{"formula": "Ir-Co compound IrCo", "sg": "Pnma, orthorhombic", "case": "(0 1 0) surface, 8.4 Å film", "xc": "PBEsol+DMFT", "electronic heat capacity coefficient γ [mJ/(mol K²)]": 19.104}
{"formula": "Ba-Pt-Ga-Al compound BaPtGaAl₂", "sg": "I4mm, tetragonal", "xc": "DFT-r2SCAN", "energy above hull [meV/atom]": 73, "cohesive energy [eV/atom]": 4.29, "states at Fermi level [per eV per atom]": 0.40, "unenhanced Sommerfeld coefficient [mJ/(mol K²)]": 4.75, "density [g/cm³]": 6.96, "formation energy with spin-orbit coupling [eV/atom]": -0.729}
{"formula": "silver copper fluoride AgCu₂F₆", "sg": "C2/m, monoclinic", "xc": "DFT-r2SCAN", "vibrational entropy (50 K) [J/(mol K)]": 23.4, "vibrational entropy (100 K) [J/(mol K)]": 75.6, "vibrational entropy (200 K) [J/(mol K)]": 172.8, "vibrational entropy (298 K) [J/(mol K)]": 247.5, "vibrational entropy (600 K) [J/(mol K)]": 393.3, "vibrational entropy (1000 K) [J/(mol K)]": 505.8}
{"formula": "Ti₅Ge₃O", "sg": "P6₃/mcm, hexagonal", "xc": "DFT-r2SCAN", "isochoric heat capacity (50 K) [J/(mol K)]": 27.0, "isochoric heat capacity (100 K) [J/(mol K)]": 99.0, "isochoric heat capacity (200 K) [J/(mol K)]": 174.6, "isochoric heat capacity (298 K) [J/(mol K)]": 198.9, "isochoric heat capacity (600 K) [J/(mol K)]": 217.8, "isochoric heat capacity (1000 K) [J/(mol K)]": 222.3}
{"formula": "tantalum hafnium vanadium nitride TaHfVN₃", "sg": "P6̄, hexagonal", "xc": "PBEsol+DMFT", "electronic heat capacity coefficient γ [mJ/(mol K²)]": 5.208}
{"formula": "RhAsP", "sg": "P2₁/c, monoclinic", "xc": "DFT-r2SCAN", "isochoric heat capacity (50 K) [J/(mol K)]": 8.4, "isochoric heat capacity (100 K) [J/(mol K)]": 31.2, "isochoric heat capacity (200 K) [J/(mol K)]": 56.4, "isochoric heat capacity (298 K) [J/(mol K)]": 65.4, "isochoric heat capacity (600 K) [J/(mol K)]": 72.3, "isochoric heat capacity (1000 K) [J/(mol K)]": 73.8}
{"formula": "Ir-Co-Al compound IrCoAl₂", "sg": "P4/mmm, tetragonal", "case": "on the lattice of IrCoGa2", "xc": "PBEsol+DMFT", "electronic heat capacity coefficient γ [mJ/(mol K²)]": 5.692}
{"formula": "Ca₂Pt₄GeSb₃", "sg": "P4̄m2, tetragonal", "xc": "DFT-r2SCAN", "energy above hull [meV/atom]": 90, "cohesive energy [eV/atom]": 4.61, "states at Fermi level [per eV per atom]": 0.49, "unenhanced Sommerfeld coefficient [mJ/(mol K²)]": 11.7, "density [g/cm³]": 9.94, "formation energy with spin-orbit coupling [eV/atom]": -0.741}
{"formula": "Ni-Rh-Cu compound Ni₂Rh₄Cu₃", "sg": "C2/m, monoclinic", "xc": "DFT-r2SCAN", "energy above hull [meV/atom]": 66, "cohesive energy [eV/atom]": 4.68, "states at Fermi level [per eV per atom]": 0.88, "unenhanced Sommerfeld coefficient [mJ/(mol K²)]": 18.72, "density [g/cm³]": 10.6}
{"formula": "MgTaO", "sg": "Cm", "xc": "PET-MAD, harmonic, on a structure that the potential relaxed and DFT didn't", "ratio of the lowest phonon gap's upper edge to its lower (1 if there is no gap) by a learned potential": 1, "zero-point energy by a learned potential [meV per atom]": 56.8, "vibrational entropy at 298 K by a learned potential [J/(mol K)]": 67.5}
{"formula": "scandium molybdenum zinc carbide Sc₄Mo₂Zn₃C₃", "sg": "C2/c, monoclinic", "xc": "DFT-r2SCAN", "energy above hull [meV/atom]": 46, "cohesive energy [eV/atom]": 5.01, "states at Fermi level [per eV per atom]": 0.48, "unenhanced Sommerfeld coefficient [mJ/(mol K²)]": 13.4, "density [g/cm³]": 5.46}
{"formula": "cerium thorium plutonium phosphide Ce₃ThPu₂P₆", "sg": "C2/m, monoclinic", "xc": "DFT-r2SCAN", "energy above hull [meV/atom]": 9, "cohesive energy [eV/atom]": 5.41, "states at Fermi level [per eV per atom]": 0.65, "unenhanced Sommerfeld coefficient [mJ/(mol K²)]": 18.5, "density [g/cm³]": 7.24, "formation energy with spin-orbit coupling [eV/atom]": -1.685}
{"formula": "TlCuPuSeS₂", "sg": "P2₁/m, monoclinic", "xc": "r2SCAN+rVV10", "energy above hull [meV/atom]": 42, "cohesive energy [eV/atom]": 4.26, "states at Fermi level [per eV per atom]": 0.46, "unenhanced Sommerfeld coefficient [mJ/(mol K²)]": 6.54, "density [g/cm³]": 7.22, "formation energy with spin-orbit coupling [eV/atom]": -1.064}
{"formula": "Pd-Pt-Bi compound PdPtBi₄", "sg": "P4/mmm, tetragonal", "xc": "r2SCAN+rVV10", "energy above hull [meV/atom]": 36, "cohesive energy [eV/atom]": 3.67, "states at Fermi level [per eV per atom]": 0.33, "unenhanced Sommerfeld coefficient [mJ/(mol K²)]": 4.62, "density [g/cm³]": 12.16, "formation energy with spin-orbit coupling [eV/atom]": -0.126}
{"formula": "NbSe₂Cl₂", "sg": "P1̄, triclinic", "xc": "r2SCAN+rVV10", "isochoric heat capacity (50 K) [J/(mol K)]": 30.5, "isochoric heat capacity (100 K) [J/(mol K)]": 70.5, "isochoric heat capacity (200 K) [J/(mol K)]": 105.0, "isochoric heat capacity (298 K) [J/(mol K)]": 115.0, "isochoric heat capacity (600 K) [J/(mol K)]": 122.0, "isochoric heat capacity (1000 K) [J/(mol K)]": 124.0}
{"formula": "WPtNi", "sg": "I4mm", "xc": "PBEsol+DMFT", "electronic heat capacity coefficient γ [mJ/(mol K²)]": 7.077}
{"formula": "Ag₂Al₂Se₃S", "sg": "C2, monoclinic", "xc": "PET-OMAD-S (machine-learned potential)", "mean linear thermal expansion coefficient at 300 K [10⁻⁶/K]": 10.66, "mean Grüneisen parameter at 300 K": 0.980, "heat capacity at constant pressure at 300 K [J/(mol K)]": 184.88, "entropy at 298.15 K [J/(mol K)]": 291.84}
{"formula": "Pd-Au-In compound PdAu₂In₆", "sg": "Immm, orthorhombic", "xc": "DFT-r2SCAN", "energy above hull [meV/atom]": 0.0, "cohesive energy [eV/atom]": 3.19, "states at Fermi level [per eV per atom]": 0.31, "unenhanced Sommerfeld coefficient [mJ/(mol K²)]": 6.48, "density [g/cm³]": 9.57, "formation energy with spin-orbit coupling [eV/atom]": -0.389}
{"formula": "MnGeTeO₆", "sg": "P3̄1c, trigonal", "xc": "r2SCAN+U", "isochoric heat capacity (50 K) [J/(mol K)]": 18.9, "isochoric heat capacity (100 K) [J/(mol K)]": 57.6, "isochoric heat capacity (200 K) [J/(mol K)]": 121.5, "isochoric heat capacity (298 K) [J/(mol K)]": 161.1, "isochoric heat capacity (600 K) [J/(mol K)]": 204.3, "isochoric heat capacity (1000 K) [J/(mol K)]": 216.9}
{"formula": "C14 NdRe₂", "xc": "DFT-r2SCAN", "remark": "4f levels left out", "energy above hull [meV/atom]": 21, "states at Fermi level [per eV per atom]": 0.75, "unenhanced Sommerfeld coefficient [mJ/(mol K²)]": 5.31, "density [g/cm³]": 14.72, "formation energy with spin-orbit coupling [eV/atom]": -0.003}
{"formula": "BaScSe₂F", "sg": "P4/mmm, tetragonal", "xc": "DFT-r2SCAN", "isochoric heat capacity (50 K) [J/(mol K)]": 45.0, "isochoric heat capacity (100 K) [J/(mol K)]": 83.5, "isochoric heat capacity (200 K) [J/(mol K)]": 109.5, "isochoric heat capacity (298 K) [J/(mol K)]": 117.0, "isochoric heat capacity (600 K) [J/(mol K)]": 122.5, "isochoric heat capacity (1000 K) [J/(mol K)]": 124.0}
{"formula": "Cu-Ag-Au compound Cu₄AgAu", "sg": "F4̄3m, cubic", "xc": "DFT-r2SCAN", "energy above hull [meV/atom]": 64, "cohesive energy [eV/atom]": 3.61, "states at Fermi level [per eV per atom]": 0.30, "unenhanced Sommerfeld coefficient [mJ/(mol K²)]": 4.26, "density [g/cm³]": 11.47, "formation energy with spin-orbit coupling [eV/atom]": 0.032}
{"formula": "Co-Ni-Pt compound Co₄Ni₄Pt", "sg": "I4/mmm, tetragonal", "xc": "DFT-r2SCAN", "energy above hull [meV/atom]": 19, "cohesive energy [eV/atom]": 4.84, "states at Fermi level [per eV per atom]": 0.79, "unenhanced Sommerfeld coefficient [mJ/(mol K²)]": 16.74, "density [g/cm³]": 10.97, "formation energy with spin-orbit coupling [eV/atom]": -0.042}
{"formula": "Ru-Cu-Zn compound RuCuZn₂", "sg": "P4/mmm, tetragonal", "xc": "PBEsol+DMFT", "electronic heat capacity coefficient γ [mJ/(mol K²)]": 4.460}